Calculations on Zr5Sn2Si2 [Cmce] with r2SCAN yield an energy above the convex hull of 64 meV/atom, a cohesive energy of the solid of 5.69 eV atom⁻¹, a density of states at the Fermi energy of 0.59 per eV per atom, a bare Sommerfeld coefficient of 12.51 mJ/(mol K²), a density of 6.60 g/cm^3 and an E_form (SOC) of -0.771 eV atom⁻¹. With PBEsol+DMFT, we obtain for the (10-11) surface of RhCo4 [R-3m] (8.8 Å film) a coefficient of the T-linear term in the electronic heat capacity of 71.35 mJ/(mol K²). With r2SCAN, we obtain for Sc6SiBi2 [P-62m] an energy above the convex hull of 1 meV/atom, a cohesive energy of the solid of 4.39 eV atom⁻¹, a density of states at the Fermi energy of 0.77 per eV per atom, a bare Sommerfeld coefficient of 16.38 mJ/(mol K²), a density of 5.71 g/cm^3 and an E_form (SOC) of -0.659 eV atom⁻¹. With r2SCAN, we obtain for yttrium oxide (Y2O3) [R-3c] an αV/3 (300 K) of 5.939 ppm/K, an average Grüneisen parameter at 300 K of 1.102, a constant-pressure heat capacity at 300 K of 102.40 J/(mol K) and a S at 298.15 K of 102.10 J/(mol K). In the lab, Y2O3 (Ia-3) shows a heat capacity of 102.8 J/(mol K) (300 K). In the lab, Y2O3 (bcc, Ia-3) shows a Grüneisen parameter of 1.09 (high-temperature value, thermal expansion). In the lab, Y2O3 (bixbyite, Ia-3) shows a linear thermal expansion coefficient of 7 10⁻⁶/K (single crystal). In the lab, Y2O3 (cubic, Ia-3) shows a standard entropy of 99 J/(mol K) (298 K). With r2SCAN, we obtain for Pt3Co [P4/mmm] an energy above the convex hull of 23 meV/atom, a cohesive energy of the solid of 5.55 eV atom⁻¹, a density of states at the Fermi energy of 0.77 per eV per atom, a bare Sommerfeld coefficient of 7.20 mJ/(mol K²), a density of 18.67 g/cm^3 and an E_form (SOC) of -0.099 eV atom⁻¹. Calculations on Pt2Pd10La [Fmmm] with r2SCAN yield an energy above the convex hull of 38 meV/atom, a cohesive energy of the solid of 4.62 eV atom⁻¹, a density of states at the Fermi energy of 1.13 per eV per atom, a bare Sommerfeld coefficient of 34.6 mJ/(mol K²), a density of 12.2 g/cm^3 and an E_form (SOC) of -0.293 eV atom⁻¹. Calculations on amorphous AlSiOxNy (Al:Si = 60:40, O:N = 69:31) with r²SCAN+rVV10 (remark: a learned potential made the glass) yield a vibrational entropy S_vib at 300 K of 1.48 k_B per atom and a zero-point energy of 98.9 meV/atom. Calculations on SrS3 [P-421m] with r2SCAN yield a constant-volume heat capacity (Cv, 50 K) of 29.2 J/(mol K), a constant-volume heat capacity (Cv, 100 K) of 59.2 J/(mol K), a constant-volume heat capacity (Cv, 200 K) of 82.4 J/(mol K), a constant-volume heat capacity (Cv, 298 K) of 90.8 J/(mol K), a constant-volume heat capacity (Cv, 600 K) of 97.2 J/(mol K) and a constant-volume heat capacity (Cv, 1000 K) of 98.8 J/(mol K). Calculations on antiperovskite InCo3N with PBEsol+DMFT yield a coefficient of the T-linear term in the electronic heat capacity of 35.215 mJ/(mol K²). Calculations on Ni2Mo3Ta [Fmm2] with PBEsol+DMFT yield a coefficient of the T-linear term in the electronic heat capacity of 17.376 mJ/(mol K²). Calculations on SiCoGe [Pnma] with PBEsol+DMFT yield a coefficient of the T-linear term in the electronic heat capacity of 5.118 mJ/(mol K²). Calculations on Tb4Na5Si4O16F [I-4] with r2SCAN yield a vibrational contribution to the entropy at 50 K of 39 J/(mol K), a vibrational contribution to the entropy at 100 K of 159 J/(mol K), a vibrational contribution to the entropy at 200 K of 408 J/(mol K), a vibrational contribution to the entropy at 298 K of 609 J/(mol K), a vibrational contribution to the entropy at 600 K of 1044 J/(mol K) and a vibrational contribution to the entropy at 1000 K of 1404 J/(mol K). With r2SCAN, we obtain for ScPdP [P-62m] an energy above the convex hull of 17 meV/atom, a cohesive energy of the solid of 5.16 eV atom⁻¹, a density of states at the Fermi energy of 0.12 per eV per atom, a bare Sommerfeld coefficient of 0.87 mJ/(mol K²) and a density of 6.37 g/cm^3. Calculations on Mo2NbO6 [P42/mnm] (+1.5% biaxial strain parallel to (100)) with PBEsol+DMFT yield a coefficient of the T-linear term in the electronic heat capacity of 12.375 mJ/(mol K²). Calculations on Co6Ta7 [R-3m] with r2SCAN yield a vibrational contribution to the entropy at 50 K of 39 J/(mol K), a vibrational contribution to the entropy at 100 K of 142 J/(mol K), a vibrational contribution to the entropy at 200 K of 316 J/(mol K), a vibrational contribution to the entropy at 298 K of 434 J/(mol K), a vibrational contribution to the entropy at 600 K of 654 J/(mol K) and a vibrational contribution to the entropy at 1000 K of 818 J/(mol K). Calculations on Ti2CuSi2 [C2/m] with r2SCAN yield an energy above the convex hull of 33 meV/atom, a cohesive energy of the solid of 5.15 eV atom⁻¹, a density of states at the Fermi energy of 0.51 per eV per atom, a bare Sommerfeld coefficient of 6.00 mJ/(mol K²) and a density of 5.06 g/cm^3. Calculations on PO2F [P212121] with r²SCAN+rVV10 yield a constant-volume heat capacity (Cv, 50 K) of 15.2 J/(mol K), a constant-volume heat capacity (Cv, 100 K) of 28.8 J/(mol K), a constant-volume heat capacity (Cv, 200 K) of 49.6 J/(mol K), a constant-volume heat capacity (Cv, 298 K) of 63.2 J/(mol K), a constant-volume heat capacity (Cv, 600 K) of 84.0 J/(mol K) and a constant-volume heat capacity (Cv, 1000 K) of 93.2 J/(mol K). Calculations on AuCo2Ti3 [P4/mmm] with r2SCAN yield an energy above the convex hull of 57 meV/atom, a cohesive energy of the solid of 4.86 eV atom⁻¹, a density of states at the Fermi energy of 0.72 per eV per atom, a bare Sommerfeld coefficient of 10.20 mJ/(mol K²), a density of 8.74 g/cm^3 and an E_form (SOC) of -0.386 eV atom⁻¹. With PET-MAD, harmonic, on a structure that the potential relaxed and DFT didn't, we obtain for LaHfO [Pmma] an edge ratio ν_high/ν_low of the lowest-lying vibrational band gap predicted by an ML potential (1 for a gapless spectrum) of 1.34, a vibrational zero-point energy calculated with a machine learning force field of 31.2 meV/atom and a vibrational entropy at 298 K from a machine-learning potential of 103.5 J/(mol K). Calculations on Ga4Ir3Ni [I4/mmm] with r2SCAN yield an energy above the convex hull of 35 meV/atom, a cohesive energy of the solid of 5.08 eV atom⁻¹, a density of states at the Fermi energy of 0.28 per eV per atom, a bare Sommerfeld coefficient of 5.20 mJ/(mol K²), a density of 13.98 g/cm^3 and an E_form (SOC) of -0.383 eV atom⁻¹. With PBEsol+DMFT, we obtain for Co2RuZrC [P4/mmm] a coefficient of the T-linear term in the electronic heat capacity of 5.665 mJ/(mol K²). With r2SCAN, we obtain for Ni4Y11Ge6 [C2/m] an energy above the convex hull of 2 meV/atom, a cohesive energy of the solid of 4.96 eV atom⁻¹, a density of states at the Fermi energy of 0.58 per eV per atom, a bare Sommerfeld coefficient of 28.8 mJ/(mol K²) and a density of 5.77 g/cm^3. With r2SCAN, we obtain for phenakite-type lithium selenate (Li2SeO4) a constant-volume heat capacity (Cv, 50 K) of 19.6 J/(mol K), a constant-volume heat capacity (Cv, 100 K) of 46.9 J/(mol K), a constant-volume heat capacity (Cv, 200 K) of 93.8 J/(mol K), a constant-volume heat capacity (Cv, 298 K) of 122.5 J/(mol K), a constant-volume heat capacity (Cv, 600 K) of 156.8 J/(mol K) and a constant-volume heat capacity (Cv, 1000 K) of 167.3 J/(mol K). With r2SCAN, we obtain for OsPr3 [Pnma] (remark: 4f levels left out) an energy above the convex hull of 6 meV/atom, a density of states at the Fermi energy of 0.93 per eV per atom, a bare Sommerfeld coefficient of 8.72 mJ/(mol K²), a density of 8.36 g/cm^3 and an E_form (SOC) of -0.097 eV atom⁻¹. With r2SCAN, we obtain for GaLi5S4 [P21/m] a constant-volume heat capacity (Cv, 50 K) of 36 J/(mol K), a constant-volume heat capacity (Cv, 100 K) of 105 J/(mol K), a constant-volume heat capacity (Cv, 200 K) of 187 J/(mol K), a constant-volume heat capacity (Cv, 298 K) of 217 J/(mol K), a constant-volume heat capacity (Cv, 600 K) of 241 J/(mol K) and a constant-volume heat capacity (Cv, 1000 K) of 246 J/(mol K). Calculations on Ti4GeSi7 [I212121] with r2SCAN yield a vibrational contribution to the entropy at 50 K of 6 J/(mol K), a vibrational contribution to the entropy at 100 K of 47 J/(mol K), a vibrational contribution to the entropy at 200 K of 163 J/(mol K), a vibrational contribution to the entropy at 298 K of 259 J/(mol K), a vibrational contribution to the entropy at 600 K of 454 J/(mol K) and a vibrational contribution to the entropy at 1000 K of 602 J/(mol K). Calculations on VFe2S4 [P-1] with r2SCAN yield an energy above the convex hull of 71 meV/atom, a cohesive energy of the solid of 4.42 eV atom⁻¹, a density of states at the Fermi energy of 0.44 per eV per atom, a bare Sommerfeld coefficient of 7.28 mJ/(mol K²) and a density of 4.16 g/cm^3. With r2SCAN, we obtain for Au4Cu2Y3 [C2/m] an energy above the convex hull of 56 meV/atom, a cohesive energy of the solid of 4.45 eV atom⁻¹, a density of states at the Fermi energy of 0.55 per eV per atom, a bare Sommerfeld coefficient of 11.79 mJ/(mol K²), a density of 10.61 g/cm^3 and an E_form (SOC) of -0.713 eV atom⁻¹. With r2SCAN, we obtain for RhScBa3O6 [R-3c] a vibrational contribution to the entropy at 50 K of 21 J/(mol K), a vibrational contribution to the entropy at 100 K of 75 J/(mol K), a vibrational contribution to the entropy at 200 K of 179 J/(mol K), a vibrational contribution to the entropy at 298 K of 264 J/(mol K), a vibrational contribution to the entropy at 600 K of 437 J/(mol K) and a vibrational contribution to the entropy at 1000 K of 573 J/(mol K). Calculations on Pt2Co2Y4BC [I4/mmm] with PBEsol+DMFT yield a coefficient of the T-linear term in the electronic heat capacity of 20.28 mJ/(mol K²). With r2SCAN, we obtain for Cu6Sn5:Bi (4 Bi_Sn per 10 Sn sites) (remark: it fails the test of stability) a reaction volume change ΔV/V0 (elements → compound) of -8.39 %, a formation enthalpy of 0.0496 eV/atom and an energy above competing phases of 0.078 eV/atom. With r²SCAN+U+rVV10, we obtain for trivanadium heptoxide (V3O7) [Pmmn] a constant-volume heat capacity (Cv, 50 K) of 22 J/(mol K), a constant-volume heat capacity (Cv, 100 K) of 67 J/(mol K), a constant-volume heat capacity (Cv, 200 K) of 137 J/(mol K), a constant-volume heat capacity (Cv, 298 K) of 176 J/(mol K), a constant-volume heat capacity (Cv, 600 K) of 223 J/(mol K) and a constant-volume heat capacity (Cv, 1000 K) of 239 J/(mol K).